Calculated properties

CrCoRbTe3 (P21/m, No. 11) by r²SCAN+rVV10 => states at the Fermi level per eV per atom of its element (Co 3d) 0.78, states at the Fermi level per eV per atom of its element (Cr 3d) 0.074, states at the Fermi level per eV per atom of its element (Te 5s) 0.003, states at the Fermi level per eV per atom of its element (Te 5p) 0.24
La4SiAsS2 (P2/m, No. 10) by r²SCAN+rVV10 => states at the Fermi level per eV per atom of its element (La 5d) 0.38, states at the Fermi level per eV per atom of its element (La 4f) 0.058, states at the Fermi level per eV per atom of its element (Si 3p) 0.15, states at the Fermi level per eV per atom of its element (As 4s) 0.001, states at the Fermi level per eV per atom of its element (As 4p) 0.059, states at the Fermi level per eV per atom of its element (S 3p) 0.043